DFT results

Task: estimate the r2SCAN+rVV10 result for Zn2(O2)F4 (C2/m, #12).
Answer: separation of the two highest valence bands in the VBM spin channel 0.00 eV

Task: estimate the r2SCAN+rVV10 result for the (33-1) surface of Zn3Te2Se (Cc).
Answer: surface energy 0.47 J/m2

Q: What does r2SCAN+U give for SrLaFeSnO6 (Pc, #7) (calculated at 600 K)?
A: The cubic-to-harmonic force ratio in percent at classical thermal displacements is 21, the percentage contribution of four-phonon processes to the scattering of heat-carrying phonons is 13 and the percentage of κ_lat carried by phonon coherences is 30.

Task: estimate the r²SCAN result for Cs2KRh(CN)6 (P2_1/c, #14).
Answer: mean Cs Bader volume 40.3 Å3, mean K Bader volume 21.0 Å3, mean Rh Bader volume 12.7 Å3, mean C Bader volume 11.5 Å3 and mean N Bader volume 24.7 Å3

Task: estimate the r2SCAN+U result for CaCo(SO4)2 (C2/m, #12).
Answer: C46 -10.9 GPa

Task: estimate the HSE result for Cs2PdTeO6 (P-3m1).
Answer: calculated electronic band gap 3.78 eV

Q: What does r²SCAN give for EuIrGe3 (I4mm, #107)?
A: The EFG Vzz (Eu) is 2.94 ×10²¹ V/m², the Eu quadrupolar asymmetry parameter ηQ is 0.01, the modulus of the europium nuclear quadrupole coupling e²Qq/h is 64.3 MHz and the highest ν_NQR(Eu) is 19.3 MHz.

Q: What does r2SCAN+rVV10 give for FrRaBi (Pnma)?
A: The mean Bader charge on francium atoms is 0.61 e, the mean Bader charge on radium atoms is 1.23 e and the mean Bader charge on bismuth atoms is -1.84 e.

Q: What does r²SCAN give for BaMn3As3 (P6_3/m, #176)?
A: The magnetic moment is 0.00 Bohr magnetons per atom.

Q: What does r2SCAN+rVV10 give for ZrSnSe4 (Imm2, #44)?
A: The specific heat cv at 298 K is 0.272 J/(g K).

Task: estimate the r²SCAN result for VW5Mo2 (I4/mmm, #139).
Answer: CIELAB lightness 79, CIE a* 2, yellowness (b*) 1 and C* 3

Task: estimate the r²SCAN result for Nb2MoRu (P4/mmm, #123).
Answer: reflectance (λ = 450 nm) 60 %, reflectance (λ = 550 nm) 65 %, reflectance (λ = 633 nm) 68 % and reflectance (λ = 650 nm) 69 %

Q: What does r²SCAN give for Pd6Au5Zn (Cmmm)?
A: The absorptive part of the interband relative permittivity at 3 eV is 9.6 and the absorptive part of the interband relative permittivity at 5 eV is 4.6.

Q: What does r2SCAN+rVV10 give for Li2TlInCl6 (R-3, #148)?
A: The energy above the convex hull is 20 meV/atom, the atomisation energy per atom is 3.28 eV per atom, the crystal density is 3.43 g/cm³ and the formation energy per atom including spin-orbit coupling is -1.653 eV per atom.

Q: What does r²SCAN give for Yb4OCl6 (P63mc)?
A: The electron Fröhlich parameter αe is 1.90, the binding energy of the electron polaron is 49 meV, the effective mass of the electron polaron is 0.50 mₑ and the mean longitudinal optical phonon energy is 25 meV.

Task: estimate the r²SCAN result for BaIrZn2Ga (P4/mmm, #123).
Answer: reflectance (λ = 450 nm) 44 %, reflectance (λ = 550 nm) 39 %, reflectance (λ = 633 nm) 37 % and reflectance (λ = 650 nm) 36 %

Q: What does rVV10 give for C12Cl8AuN5O3 (C2, #5)?
A: The crystal density is 2.396 g/cm³, the average nearest-neighbor distance is 1.452 Å, the lattice parameter a is 27.53 Å, the b is 10.19 Å, the cell length c is 3.702 Å and the lattice angle β of the conventional cell is 97.63 °.

Task: estimate the r2SCAN+rVV10 result for AgCd2GaTe4 (I-42m, #121).
Answer: √⟨u²⟩ per Cartesian component for Ag at 298 K 0.176 Å, √⟨u²⟩ per Cartesian component for Cd at 298 K 0.153 Å, √⟨u²⟩ per Cartesian component for Ga at 298 K 0.125 Å and √⟨u²⟩ per Cartesian component for Te at 298 K 0.129 Å

Task: estimate the r²SCAN result for LaMg2Ga2 (I4/mmm).
Answer: absorption cross section per unit volume of a small sphere in water from 400 to 700 nm 17 μm²/μm³ and absorption cross section per unit volume of a small sphere in water from 700 to 1350 nm 5.0 μm²/μm³

Task: estimate the r²SCAN result for LaTi2Sn (Cmcm, #63).
Answer: La 5d electron count per atom (filled states) 2.2, La 5d-band center vs. EF (occupied states) -1.42 eV, La 4f electron count per atom (filled states) 0.1, La 4f-band center vs. EF (occupied states) -1.06 eV, Ti 3d electron count per atom (filled states) 2.8 and Ti 3d-band center vs. EF (occupied states) -1.13 eV

Q: What does GGA-PBEsol give for Li2AlBSe4 (I-4, #82) (remark: without LO-TO splitting)?
A: The highest Γ-point phonon frequency is 568 cm^-1.

Q: What does HSE give for a silver–indium defect pair (AgZn–InZn) in zincite (zinc oxide)?
A: The pair binding energy (energy cost of separating the pair) for Fermi energy at the valence band edge is -0.13 eV, the pair binding energy (energy cost of separating the pair) for Fermi energy at mid-gap is 0.51 eV, the pair binding energy (energy cost of separating the pair) for Fermi energy at the conduction band edge is 0.51 eV and the pair binding energy (energy cost of separating the pair) for neutral pair from neutral constituents is 1.90 eV.

Task: estimate the r²SCAN result for NbRhP2 (Pnma, #62).
Answer: reflectance (λ = 450 nm) 48 %, reflectance (λ = 550 nm) 45 %, reflectance (λ = 633 nm) 44 % and reflectance (λ = 650 nm) 45 %

Q: What does r²SCAN give for Ca4Rh3C5 (C2/m, #12)?
A: The intermediate-to-maximum principal plasma frequency ratio is 0.44, the solar absorptance αs (flat surface) is 58 %, the visible light transmittance of a film 200 nm thick is 0.00 %, the plasmonic quality factor −ε1/ε2 at 555 nm is 0.00, the reflectance R at λ = 555 nm is 37 % and the absolute reflectance anisotropy between polarizations at 555 nm is 8 points.

Q: What does r2SCAN+U give for Cu2CoSiO5 (C2/c, #15)?
A: The calculated minimum direct energy gap is 1.10 eV.

Q: What does r2SCAN+rVV10 give for CuAuSn2Se4 (Fmm2, #42)?
A: The unscreened intraband plasma energy is 2.73 eV, the lowest of the three principal unscreened plasma energies is 1.91 eV, the position of the lowest plasmon resonance is 15.92 eV, the solar absorptance of an opaque sample is 57 %, the T_lum (film thickness 10 nm) is 42 % and the width of the hyperbolic region is 0.70 eV.

Task: estimate the r²SCAN result for BiScO4 (I4_1md, #109).
Answer: crystal density 6.79 g/cm³, energy above the convex hull of competing phases 40 meV/atom and atomisation energy per atom 5.06 eV per atom

Task: estimate the r2SCAN+rVV10 result for C9H7NO4Zn (C2/c, #15).
Answer: vibrational free energy F_vib at T = 50 K 190 meV/atom, vibrational free energy F_vib at T = 100 K 189 meV/atom, vibrational free energy F_vib at T = 200 K 184 meV/atom, vibrational free energy F_vib at T = 298 K 176 meV/atom, vibrational free energy F_vib at T = 600 K 129 meV/atom and vibrational free energy F_vib at T = 1000 K 28 meV/atom

Q: What does HSE give for CaSnP4O12 (C2/c, #15)?
A: The calculated minimum direct energy gap is 5.49 eV, the bandgap calculated with spin–orbit coupling (SOC) is 5.31 eV and the calculated direct band gap with SOC is 5.31 eV.

Task: estimate the GGA-PBEsol result for Sc3InN4 (Pmmm).
Answer: V/N 11.5 Å³ per atom

Task: estimate the PET-MAD-S 1.6 (machine-learned potential) result for Ge7C3 (Imm2, #44).
Answer: formation energy per atom 0.51 eV per atom

Q: What does r²SCAN give for CoGaAl (F-43m, #216)?
A: The formation energy per atom is -0.14 eV per atom.